Computed values

Na$_2$MgSnSe$_4$ [I$\bar{4}$, tetragonal] by PET-OMAD-S (machine-learned potential) → cell volume 457.3 Å³, number of atoms in the cell 16
Ag2Be2SnS5 [P1] by r2SCAN+rVV10 → cell volume V (20 atoms) 387.6 Å³
Cu$_3$Ir$_4$Ge$_2$ [P$\bar{3}$m1, trigonal] by MS-PBEl → unit cell volume (Z = 1) 117.9 Å³
PdZn$_2$ [C2/m, monoclinic] by MACE-MPA-0 (machine-learned potential) → unit cell volume (Z = 4) 173.6 Å³
Hg$_7$Se$_6$Te [R3m, rhombohedral] by r2SCAN → volume of the conventional unit cell (hexagonal axes, Z = 3) 1281 Å³
KNaCdSnS$_4$ [I$\bar{4}$, tetragonal] by PET-OMat-S (machine-learned potential) → volume of the unit cell 449.7 Å³, number of formula units Z 2, volume per atom 28.10 Å³
ScCoSi [P4/nmm, tetragonal] by r2SCAN → cell volume (Z = 2) 90.36 Å³, volume per atom 15.06 Å³
Ag$_3$Zn$_3$CdSn [Pmm2, orthorhombic] by SevenNet-0 (machine-learned potential) → unit cell volume (Z = 1) 153.1 Å³
LiBiHf$_2$O$_6$ [Fm$\bar{3}$m, cubic] by r2SCAN+rVV10 → unit cell volume (Z = 4) 534.1 Å³
In2ScAlN4 [I-4] by PBEsol → volume of the conventional unit cell 220.0 Å³, number of atoms in the cell 16
SrPbScBiO$_6$ [R3, rhombohedral] by HSE06 → cell volume V (hexagonal axes) 419.7 Å³, number of atoms in the cell 30
GaP [P-6m2] by PBE → conventional cell volume (Z = 1) 35.75 Å³
Li$_2$Ag$_8$Pb$_5$Mg$_5$S$_{20}$ [I$\bar{4}$, tetragonal] by r2SCAN+rVV10 → unit cell volume 1912 Å³, number of atoms in the cell 80, volume per atom 23.90 Å³
PtTi$_4$N$_3$ [P6$_3$/mmc, hexagonal] by r2SCAN → volume of the conventional unit cell (16 atoms) 177.3 Å³
In2GaP2As [Cm] by revPBE → cell volume V (24 atoms) 624.9 Å³
ZrPt$_5$As [P4/mmm, tetragonal] by r2SCAN+rVV10 → cell volume (7 atoms) 115.8 Å³